DFT results

crystal; space group; method; result
Ba2AsI; R-3m; r2SCAN; "volume of the conventional unit cell (hexagonal axes, Z = 3) 507.0 Å³; volume per atom 42.25 Å³"
Sc3Cu4Ge4; Immm; r2SCAN; unit cell volume (Z = 2) 345.8 Å³
tetragonal YC2; I4/mmm; PBEsol+SOC; cell volume (6 atoms) 80.77 Å³
Na2Ba3(CN2)4; P21/c; r2SCAN+rVV10; cell volume (Z = 4) 1034 Å³
P4SeS5; Cm; LDA; "volume of the conventional unit cell 365.4 Å³; number of atoms in the cell 20"
AgCu2AuSn2; I4mm; PBE; unit cell volume (12 atoms) 226.7 Å³
K3AuSn4; Pmmn; r2SCAN; "volume of the unit cell 581.3 Å³; number of atoms in the cell 16"
SiO2; Pbca; r2SCAN+SOC; "unit cell volume (Z = 8) 192.8 Å³; volume per atom 8.033 Å³"
GdAgGe; P-62m; r2SCAN; "unit cell volume 189.9 Å³; number of formula units Z 3"
tetragonal PbTiO3; P4mm; SCAN; unit cell volume (5 atoms) 63.45 Å³
Ca2SbPO6; Cmcm; r2SCAN; unit cell volume (Z = 4) 607.2 Å³
Pb3Sn2Se2Te3; I4mm; PET-OMat-S (machine-learned potential); "cell volume V (20 atoms) 652.3 Å³; volume per atom 32.62 Å³"
HgCu4S5; I-4; r2SCAN; "unit-cell volume 373.3 Å³; number of atoms in the cell 20"
FeCo2Al3; P4/mmm; r2SCAN; "unit cell volume 68.20 Å³; number of atoms in the cell 6; volume per atom 11.37 Å³"
ScW; P4/nmm; HSE06; "volume of the conventional unit cell 79.14 Å³; number of formula units Z 2; volume per atom 19.79 Å³"
W3Ta5; Cmm2; EAM (force field); conventional cell volume (16 atoms) 273.4 Å³